Computed values

Within r2SCAN, Ba$_4$In$_2$Te$_3$Se$_5$ in P1, #1 is found to have a unit cell volume of 485.5 Å³ and a number of formula units Z of 1.